{"compound": "CeScPaO6", "space_group": "#44", "method": "r²SCAN+U", "density [g/cm3]": 7.61, "energy above the lowest-energy combination of other phases [meV/atom]": 30}